DFT results

formula  symmetry  theory  volume of the unit cell (Z = 2) [Å³]
intermetallic Ag3Cd  I4/mmm  r2SCAN+rVV10  140.5